DFT results

At the r2SCAN meta-GGA level, Zr2TiAg in P4/mmm shows a bandwidth of hyperbolic dispersion of 0.00 eV and a mean interband ε″ (800–2500 nm) of 46. At the r2SCAN meta-GGA level, Zr5GaSb3 in P63/mcm shows a bandwidth of hyperbolic dispersion of 0.00 eV and a mean interband ε″ (800–2500 nm) of 42. At the r2SCAN meta-GGA level, Ru4RhAl5 in P4/mmm shows a bandwidth of hyperbolic dispersion of 0.00 eV and a mean interband ε″ (800–2500 nm) of 11. According to r2SCAN meta-GGA, CaMg3Al2 in C2/m has a bandwidth of hyperbolic dispersion of 0.00 eV and a mean interband ε″ (800–2500 nm) of 54. At the r2SCAN meta-GGA level, Ca2RhSi3 in Fmmm shows a bandwidth of hyperbolic dispersion of 0.50 eV and a mean interband ε″ (800–2500 nm) of 27. According to r2SCAN meta-GGA, Ba2SrCaCu in P4/mmm has a bandwidth of hyperbolic dispersion of 0.00 eV and a mean interband ε″ (800–2500 nm) of 28. According to r2SCAN+rVV10, AuBi in P63/mmc has a bandwidth of hyperbolic dispersion of 0.00 eV and a mean interband ε″ (800–2500 nm) of 15. According to r2SCAN meta-GGA, SrPt2ZnSi2 in P-3m1 has a bandwidth of hyperbolic dispersion of 1.83 eV and a mean interband ε″ (800–2500 nm) of 17. According to r2SCAN meta-GGA, Y3Ni2Ru in P4/mmm has a bandwidth of hyperbolic dispersion of 0.00 eV and a mean interband ε″ (800–2500 nm) of 37. According to r2SCAN meta-GGA, PtAu2Ga2Sn2 in C2/m has a bandwidth of hyperbolic dispersion of 0.00 eV and a mean interband ε″ (800–2500 nm) of 48. According to r2SCAN meta-GGA, Ca4In2Ga in R-3m has a bandwidth of hyperbolic dispersion of 0.00 eV and a mean interband ε″ (800–2500 nm) of 36. At the r2SCAN meta-GGA level, Ca7Al10 in R-3m shows a bandwidth of hyperbolic dispersion of 0.00 eV and a mean interband ε″ (800–2500 nm) of 38. According to r2SCAN meta-GGA, Ni12ZnB5 in Immm has a bandwidth of hyperbolic dispersion of 0.00 eV and a mean interband ε″ (800–2500 nm) of 60. According to r2SCAN meta-GGA, Zn2InGa2 in I4/mmm has a bandwidth of hyperbolic dispersion of 0.00 eV and a mean interband ε″ (800–2500 nm) of 68. At the r2SCAN meta-GGA level, Ca2Au2Al3 in C2/m shows a bandwidth of hyperbolic dispersion of 0.00 eV and a mean interband ε″ (800–2500 nm) of 31. According to r2SCAN meta-GGA, Pd7Cu2 in P-31m has a bandwidth of hyperbolic dispersion of 0.00 eV and a mean interband ε″ (800–2500 nm) of 41. At the r2SCAN meta-GGA level, Pt2InGa3 in Pmc21 shows a bandwidth of hyperbolic dispersion of 0.00 eV and a mean interband ε″ (800–2500 nm) of 44. At the r2SCAN meta-GGA level, Ti8C4O3N in R-3m shows a bandwidth of hyperbolic dispersion of 0.18 eV and a mean interband ε″ (800–2500 nm) of 15. At the r2SCAN+rVV10 level, La2YScTe4 in P2/m shows a bandwidth of hyperbolic dispersion of 0.00 eV and a mean interband ε″ (800–2500 nm) of 4.9. At the r2SCAN meta-GGA level, Sc4IrAg3 in P4/mmm shows a bandwidth of hyperbolic dispersion of 0.00 eV and a mean interband ε″ (800–2500 nm) of 15. At the r2SCAN meta-GGA level, La4ZnGa3 in I4/mmm shows a bandwidth of hyperbolic dispersion of 0.00 eV and a mean interband ε″ (800–2500 nm) of 34. At the r2SCAN meta-GGA level, Sr2MgPd3Sn4 in P-4m2 shows a bandwidth of hyperbolic dispersion of 0.00 eV and a mean interband ε″ (800–2500 nm) of 29. At the r2SCAN+rVV10 level, Au5Bi2Sb2 in C2/m shows a bandwidth of hyperbolic dispersion of 0.00 eV and a mean interband ε″ (800–2500 nm) of 58. According to r2SCAN meta-GGA, Sc2TiZn in P4/mmm has a bandwidth of hyperbolic dispersion of 0.00 eV and a mean interband ε″ (800–2500 nm) of 37. According to r2SCAN meta-GGA, Ca5AgGa4 in P4/mmm has a bandwidth of hyperbolic dispersion of 0.00 eV and a mean interband ε″ (800–2500 nm) of 22. At the r2SCAN meta-GGA level, BaPd4As3 in P4/mmm shows a bandwidth of hyperbolic dispersion of 0.00 eV and a mean interband ε″ (800–2500 nm) of 30. According to r2SCAN meta-GGA, CoPdGe4 in R-3m has a bandwidth of hyperbolic dispersion of 0.00 eV and a mean interband ε″ (800–2500 nm) of 34. According to r2SCAN meta-GGA, Ti5Mo4Pd in P4/mmm has a bandwidth of hyperbolic dispersion of 0.00 eV and a mean interband ε″ (800–2500 nm) of 52. At the r2SCAN meta-GGA level, Pd in I4/mmm shows a bandwidth of hyperbolic dispersion of 0.00 eV and a mean interband ε″ (800–2500 nm) of 31. According to r2SCAN+rVV10, Sr10As4O3 in I4/mmm has a bandwidth of hyperbolic dispersion of 0.05 eV and a mean interband ε″ (800–2500 nm) of 7.1. According to r2SCAN meta-GGA, Ca2Pd3AuIn2 in P3m1 has a bandwidth of hyperbolic dispersion of 0.00 eV and a mean interband ε″ (800–2500 nm) of 29. According to r2SCAN meta-GGA, Ca2IrPt3Si4 in P-4m2 has a bandwidth of hyperbolic dispersion of 0.23 eV and a mean interband ε″ (800–2500 nm) of 40.